Calculated properties

| crystal | space group | functional | result | experimental value |
|---|---|---|---|---|
| PbFe₃(P₂O₇)₂ | P2₁/c | r2SCAN+U | modulus of rigidity 46.8 GPa; Young's modulus 121 GPa; negative ratio of transverse to axial strain 0.29; mass density 4.56 g/cm^3; hydrostatic bulk modulus 95.4 GPa; elastic anisotropy index Aᵁ 0.14 | - |
| Sr6IrCu | C2/m | r2SCAN+rVV10 | modulus of rigidity 9.8 GPa; Young's modulus 24.7 GPa; negative ratio of transverse to axial strain 0.25; mass density 3.83 g/cm^3; hydrostatic bulk modulus 16.3 GPa; elastic anisotropy index Aᵁ 0.46 | - |
| VRu₃ intermetallic | P6₃/mmc | r2SCAN meta-GGA | modulus of rigidity 117 GPa; Young's modulus 309 GPa; negative ratio of transverse to axial strain 0.32; mass density 10.9 g/cm^3; hydrostatic bulk modulus 293 GPa; elastic anisotropy index Aᵁ 0.03 | - |
| magnesium platinum oxide (Mg₂Pt₃O₈) | C2/m | r2SCAN meta-GGA | modulus of rigidity 53.0 GPa; Young's modulus 141 GPa; negative ratio of transverse to axial strain 0.33; mass density 8.37 g/cm^3; hydrostatic bulk modulus 127 GPa; elastic anisotropy index Aᵁ 1.7 | - |
| beryllium gallium oxide (Be₂Ga₂O₅) | Ima2 | r2SCAN meta-GGA | modulus of rigidity 88 GPa; Young's modulus 230 GPa | - |
| Ru₂CrAl intermetallic | P4/mmm | r2SCAN meta-GGA | modulus of rigidity 144 GPa; Young's modulus 359 GPa; negative ratio of transverse to axial strain 0.25; mass density 8.91 g/cm^3; hydrostatic bulk modulus 235 GPa; elastic anisotropy index Aᵁ 0.07 | - |
| CoNbTe2 | P21/c | r2SCAN+rVV10 | modulus of rigidity 18 GPa; Young's modulus 48 GPa | - |
| C14 HfOs₂ | - | r2SCAN meta-GGA | modulus of rigidity 98 GPa; Young's modulus 263 GPa | - |
| CsGdZnSe3 | Cmcm | r2SCAN+rVV10 | modulus of rigidity 18.2 GPa; Young's modulus 45.1 GPa; negative ratio of transverse to axial strain 0.23; mass density 5.46 g/cm^3; hydrostatic bulk modulus 26.9 GPa; elastic anisotropy index Aᵁ 1.3 | density 5.439 g/cm³ (orthorhombic, 153 K, X-ray density from lattice parameters) |
| BaPdPtZn intermetallic | R3m | r2SCAN meta-GGA | modulus of rigidity 25.6 GPa; Young's modulus 67.0 GPa; negative ratio of transverse to axial strain 0.31; mass density 8.91 g/cm^3; hydrostatic bulk modulus 57.7 GPa; elastic anisotropy index Aᵁ 1.4 | - |
| chalcopyrite BeCN₂ | I-42d | r2SCAN meta-GGA | modulus of rigidity 308 GPa; Young's modulus 706 GPa | - |
| wurtz-stannite Ag₂CdSiS₄ | - | r2SCAN meta-GGA | modulus of rigidity 16.2 GPa; Young's modulus 44.7 GPa; negative ratio of transverse to axial strain 0.38; mass density 4.52 g/cm^3; hydrostatic bulk modulus 60.3 GPa; elastic anisotropy index Aᵁ 0.33 | - |
| MnPd₂Ag intermetallic | P4/mmm | r2SCAN meta-GGA | modulus of rigidity 44.5 GPa; Young's modulus 120 GPa; negative ratio of transverse to axial strain 0.35; mass density 10.1 g/cm^3; hydrostatic bulk modulus 137 GPa; elastic anisotropy index Aᵁ 1.9 | - |
| TiVGeC | P63mc | r2SCAN meta-GGA | modulus of rigidity 112 GPa; Young's modulus 278 GPa; negative ratio of transverse to axial strain 0.24; mass density 6.10 g/cm^3; hydrostatic bulk modulus 177 GPa; elastic anisotropy index Aᵁ 0.27 | - |
| Zr₂CuAl intermetallic | P4/mmm | r2SCAN meta-GGA | modulus of rigidity 50.0 GPa; Young's modulus 131 GPa; negative ratio of transverse to axial strain 0.31; mass density 6.28 g/cm^3; hydrostatic bulk modulus 115 GPa; elastic anisotropy index Aᵁ 0.70 | - |
| uranium rhenium carbide (U₂Re₂C₃) | C2/m | r2SCAN meta-GGA | modulus of rigidity 99.8 GPa; Young's modulus 250 GPa; negative ratio of transverse to axial strain 0.26; mass density 15.1 g/cm^3; hydrostatic bulk modulus 162 GPa; elastic anisotropy index Aᵁ 0.38 | - |